Calculated properties

When tetragonal BaYFe2O5 (barium yttrium iron oxide) (#123) is calculated with r2SCAN+U, the modulus of volume elasticity is 142 GPa.